First-principles data

Y$_{5}$NiIr$_{4}$ intermetallic (P4/mmm, No. 123) by DFT-r2SCAN -> conventional cell volume 197.8 Å³, number of formula units Z 1, volume per atom 19.78 Å³
In$_{3}$AlS$_{6}$ (indium aluminum sulfide) (Cm, No. 8) by HSE06+D3(BJ) -> volume of the unit cell 430.6 Å³, number of formula units Z 2
RhCo intermetallic (R-3m, No. 166) by DFT-PBE -> conventional cell volume (hexagonal axes) 77.06 Å³, number of atoms in the cell 6
monoclinic Tl₂Pb₃UTe₆ (C2/m) by r²SCAN+rVV10 -> unit cell volume (24 atoms) 840.0 Å³, volume per atom 35.00 Å³
B$_{2}$O$_{3}$ (P2, No. 3) by DFT-r2SCAN -> unit cell volume 242.0 Å³, number of formula units Z 4, volume per atom 12.10 Å³
A15 V3Ge (Pm-3n) by DFT-PBEsol -> unit-cell volume (8 atoms) 105.0 Å³, volume per atom 13.12 Å³
BaZnF4 (Cmc21) by DFT-PBEsol -> unit cell volume 354.0 Å³, number of formula units Z 4
rhombohedral MgCoTi(PO₄)₃ (R3c) by r²SCAN+U -> unit cell volume (hexagonal axes, 108 atoms) 1286 Å³
Ti$_{2}$Ni$_{2}$Sn intermetallic (P4$_{2}$/mnm, No. 136) by DFT-r2SCAN -> volume of the unit cell (Z = 4) 293.6 Å³
Tb2Zr2O7 (Fd-3m) by DFT-r2SCAN -> unit cell volume 1161 Å³, number of atoms in the cell 88
U$_{3}$Si (uranium silicide) (Pm-3m, No. 221) by PBEsol+SOC -> cell volume V (4 atoms) 74.59 Å³
SrInGa intermetallic (P-6m2, No. 187) by DFT-r2SCAN -> unit cell volume (3 atoms) 87.63 Å³
CaMnF$_{4}$ (calcium manganese fluoride) (I4/mcm, No. 140) by DFT-PBEsol -> conventional cell volume (24 atoms) 303.3 Å³, volume per atom 12.64 Å³
Li$_{3}$GdP$_{2}$ (lithium gadolinium phosphide) (P-3m1, No. 164) by DFT-r2SCAN -> cell volume V (6 atoms) 98.34 Å³
MnCuP (manganese copper phosphide) (Fddd, No. 70) by r²SCAN+rVV10 -> volume of the conventional unit cell (48 atoms) 687.4 Å³
AuInSSe (R3m, No. 160) by PBE+D3(BJ) -> cell volume V (hexagonal axes, Z = 3) 308.4 Å³